Computed values

| Crystal | Symmetry | Functional | Heat capacity at constant pressure at 300 K by PBEsol [J/(mol K)] |
|---|---|---|---|
| Zr3O | P-31m | PBEsol, quasi-harmonic to first order, at constant pressure | 93.2 |
| tetragonal Na2Sm3Hg2Tl2 | I4/mmm, no. 139 | PBEsol, quasi-harmonic to first order, at constant pressure, with the electrons' part, if any | 231.3 |
| Ga3Si5P2 | R3m | PBEsol, quasi-harmonic to first order, at constant pressure, with the electrons' part, if any | 212 |
| orthorhombic YbAg3 | Pmmn, no. 59 | PBEsol, quasi-harmonic to first order, at constant pressure, with the electrons' part, if any | 105.6 |
| Ba2Au2Al6Si3 | I4mm | PBEsol, quasi-harmonic to first order, at constant pressure, with the electrons' part, if any | 307 |
| orthorhombic U2MoB6 | Pbam, no. 55 | PBEsol, quasi-harmonic to first order, at constant pressure, with the electrons' part, if any | 155.7 |
| Li2LaSe2I | P-3m1 | PBEsol, quasi-harmonic to first order, at constant pressure, with the electrons' part, if any | 153.0 |
| trigonal Li3BrCl2 | P-3m1, no. 164 | PBEsol, quasi-harmonic to first order, at constant pressure, with the electrons' part, if any | 152.4 |
| beta-TaON | - | PBEsol, quasi-harmonic to first order, at constant pressure | 53.4 |
| rhombohedral Li4ZnP2 | R-3m, no. 166 | PBEsol, quasi-harmonic to first order, at constant pressure, with the electrons' part, if any | 154.7 |
| Heusler LuNi2Sn | - | PBEsol, quasi-harmonic to first order, at constant pressure, with the electrons' part, if any | 101.6 |
| CoNiBe2 | Fm-3m | PBEsol, quasi-harmonic to first order, at constant pressure | 78.8 |
| rhombohedral Sr3TbHg3Tl | R-3m, no. 166 | PBEsol, quasi-harmonic to first order, at constant pressure, with the electrons' part, if any | 206.4 |
| tetragonal NaAu2Si2 | I4/mmm, no. 139 | PBEsol, quasi-harmonic to first order, at constant pressure, with the electrons' part, if any | 121.5 |
| monoclinic TaSbAs | C2/m, no. 12 | PBEsol, quasi-harmonic to first order, at constant pressure | 72.3 |
| Ti2SnC MAX phase | P63/mmc | PBEsol, quasi-harmonic to first order, at constant pressure, with the electrons' part, if any | 83.2 |
| orthorhombic Na2CuAlP2 | Ibam, no. 72 | PBEsol, quasi-harmonic to first order, at constant pressure, with the electrons' part, if any | 140.4 |
| orthorhombic KLi2NbO4 | Ama2, no. 40 | PBEsol, quasi-harmonic to first order, at constant pressure | 158.4 |
| cubic PmTmMg2 | Fm-3m, no. 225 | PBEsol, quasi-harmonic to first order, at constant pressure, with the electrons' part, if any | 100.0 |
| cubic MgS2 | Pa-3, no. 205 | PBEsol, quasi-harmonic to first order, at constant pressure, with the electrons' part, if any | 66.6 |
| tetragonal AcB2C2 | P4/mbm, no. 127 | PBEsol, quasi-harmonic to first order, at constant pressure | 74.0 |
| Y4PdIn12 | Im-3m | PBEsol, quasi-harmonic to first order, at constant pressure, with the electrons' part, if any | 428 |
| hexagonal Zr5Pb3As | P63/mcm, no. 193 | PBEsol, quasi-harmonic to first order, at constant pressure, with the electrons' part, if any | 221.4 |
| cubic LiHo2In | Fm-3m, no. 225 | PBEsol, quasi-harmonic to first order, at constant pressure | 98.0 |